formula & space group & theory & result \\
\hline
Bi2O2(BO3) & Cmc21 & r2SCAN & unit cell volume 409.6 Å³; number of formula units Z 4 \\
MnTi2S2Se2 & C2/m & SevenNet-0 (machine-learned potential) & unit cell volume (14 atoms) 257.9 Å³; volume per atom 18.42 Å³ \\
Cr2MoO9 & P-3m1 & PBEsol & unit cell volume 145.5 Å³; number of formula units Z 1 \\
Zn15BeO16 & Cm & r²SCANh & unit cell volume (64 atoms) 727.0 Å³; volume per atom 11.36 Å³ \\
La7Cu & P-6m2 & r2SCAN & unit cell volume 286.9 Å³; number of atoms in the cell 8 \\
Sr9O6N2 & P-31m & HSE06 & unit cell volume (17 atoms) 325.0 Å³; volume per atom 19.12 Å³ \\
LaSb3O9 & Cmcm & r²SCAN+rVV10 & unit cell volume 684.8 Å³; number of atoms in the cell 52 \\
NiAu2Zn5 & I4/mmm & r2SCAN & unit cell volume 226.2 Å³; number of atoms in the cell 16; volume per atom 14.14 Å³ \\
HfZrTiGeO8 & P2 & SevenNet-0 (machine-learned potential) & unit cell volume (12 atoms) 155.1 Å³; volume per atom 12.92 Å³ \\
NiSe & Cmcm & LDA & unit cell volume (Z = 4) 122.7 Å³ \\
LaAlAs2O6 & R-3 & MACE-MPA-0 (machine-learned potential) & unit cell volume (hexagonal axes, Z = 3) 389.7 Å³; volume per atom 12.99 Å³ \\
K3RbAu2Sb2 & Pm & r2SCAN & unit cell volume 279.6 Å³; number of formula units Z 1 \\